DFT results

1. NbSi₂/O-terminated diamond (001): r²SCAN with HSE06 band edges (remark: this method failed its lab check) φBn 3.27 eV, φBp 2.02 eV
2. cubic NiSi₂ (110)/orthorhombic AlGaN₂ (100) [wurtzite (11-20)]: r²SCAN+rVV10 with HSE06 band edges (remark: this method failed a lab check: a barrier's change between two metals on one substrate) φBn 1.43 eV, φBp 2.96 eV
3. Ni₂Ga₃/AlN (0001̄): r²SCAN with HSE06 band edges (remark: this method failed its lab check) φBn 2.60 eV, φBp 3.00 eV
4. Rh (111)/Na₂O (111) interface: r²SCAN+rVV10 with HSE06 band edges φBn 2.57 eV
5. cubic Sc₃InN (110)/tetragonal CuGaSe₂ (110): r²SCAN+rVV10 with HSE06 band edges (remark: this method failed a lab check: a barrier's change between two metals on one substrate) φBn 0.57 eV, φBp 0.80 eV
6. ZrSi on Si(110): r²SCAN with HSE06 band edges (remark: this method failed its lab check) φBn 0.29 eV, φBp 0.82 eV
7. hexagonal WC (101̄0)/trigonal Rb₂PtC₂ (101̄0): r²SCAN+rVV10 with HSE06 band edges (remark: this method failed a lab check: a barrier's change between two metals on one substrate) φBn 1.39 eV, φBp 0.10 eV
8. Zr on ZnTe(110): r²SCAN with HSE06 band edges (remark: this method failed a lab check: a barrier's change between two contacts on one III–V crystal; this method failed a lab check: a barrier's change between two nitrides or other such compounds on Si or Ge) φBn 0.838 eV, φBp 1.12 eV
9. hexagonal La (0001)/hexagonal AlN (101̄0): r²SCAN+rVV10 with HSE06 band edges (remark: this method failed a lab check: a barrier's change between two metals on one substrate) φBn 2.44 eV, φBp 3.21 eV
10. Pt3Sn(111) on BN(0001) (layered boron nitride structure): r²SCAN+rVV10 with HSE06 band edges φBn 3.76 eV
11. ScCu₂Ga/InAlAs₂ (001): r²SCAN with HSE06 band edges (remark: this method failed its lab check) φBn 0.15 eV, φBp 1.21 eV
12. Zr₃Au/N-terminated diamond (001): r²SCAN with HSE06 band edges (remark: this method failed its lab check) φBn 3.77 eV, φBp 1.52 eV
13. Ni₂B/AlGaN₂ (0001): r²SCAN with HSE06 band edges (remark: this method failed its lab check) φBn 2.18 eV, φBp 2.00 eV
14. hexagonal Pt₂B (0001)/cubic CdSe (110): r²SCAN+rVV10 with HSE06 band edges (remark: this method failed a lab check: a barrier's change between two metals on one substrate) φBn 0.000640 eV, φBp 1.39 eV
15. Cr₃Ga/6H-SiC (0001̄): r²SCAN with HSE06 band edges (remark: this method failed its lab check) φBn 1.17 eV, φBp 1.74 eV
16. cubic Fe₃Si (111)/cubic BaSe (100): r²SCAN+rVV10 with HSE06 band edges (remark: this method failed a lab check: a barrier's change between two metals on one substrate) φBn 0.28 eV, φBp 2.39 eV
17. cubic Ir (111)/orthorhombic Al₂TiO₅ (010): r²SCAN+rVV10 with HSE06 band edges (remark: this method failed a lab check: a barrier's change between two metals on one substrate) φBn 1.28 eV, φBp 3.45 eV
18. cubic Rh (111)/monoclinic CaGa₄O₇ (100): r²SCAN+rVV10 with HSE06 band edges (remark: this method failed a lab check: a barrier's change between two metals on one substrate) φBn 1.87 eV, φBp 2.61 eV
19. Sc₃RuC₄/BeTe (001): r²SCAN with HSE06 band edges (remark: this method failed its lab check) φBn 1.09 eV, φBp 1.32 eV
20. cubic NbRh₃ (110)/monoclinic Al₂O₃ (100): r²SCAN+rVV10 with HSE06 band edges (remark: this method failed a lab check: a barrier's change between two metals on one substrate) φBn 2.50 eV, φBp 4.14 eV
21. TaN (101̄0) (P6̄m2)/tetragonal InGaSb₂ (100) [zincblende (110)]: r²SCAN+rVV10 with HSE06 band edges (remark: this method failed a lab check: a barrier's change between two metals on one substrate) φBn -0.38 eV, φBp 0.50 eV
22. Pt₃Sn/AlN (0001̄): r²SCAN with HSE06 band edges (remark: this method failed its lab check) φBn 3.10 eV, φBp 2.51 eV
23. Pnma SrRuO3(100) on Fd-3m Mg2GeO4(110): r²SCAN+rVV10 with HSE06 band edges (remark: this method failed a lab check: a barrier's change between two metals on one substrate) φBn 2.06 eV, φBp 3.19 eV
24. GaN with a Ge₀.₉La₀.₁O₁.₄₂N₀.₃₅ overlayer: r²SCAN with hybrid band edges (remark: a learned potential made the glass; this method failed a lab check: barrier for electrons) CBO (Ge₀.₉La₀.₁O₁.₄₂N₀.₃₅ relative to GaN) 0.858 eV